Computed values

| formula | symmetry | theory | result | lab value |
|---|---|---|---|---|
| rock-salt SrO | Fm-3m | HSE06 | theoretical minimum direct band gap 4.89 eV; theoretical band gap with SOC 4.77 eV | smallest direct gap = 5.79 eV (NaCl type, single crystal, 2 K, direct gap at X point), band gap = 6.0 eV (NaCl type, approximate) |
| monoclinic Au₂Pd₂Ti | P2₁/m, #11 | r2SCAN | ε″ (interband, 3 eV) 19; ε″ (interband, 5 eV) 5.9 | - |
| orthorhombic Al₃Ba₃Si₂ | Cmcm, #63 | r2SCAN | G 30 GPa; modulus of elasticity 72 GPa | - |
| cubic GaN(110) covered by cubic SrTiO₃(110) | - | r2SCAN+rVV10 | W_sep 1.52 J/m²; shortest distance across the interface 1.85 Å; interfacial dipole -0.85 eV | - |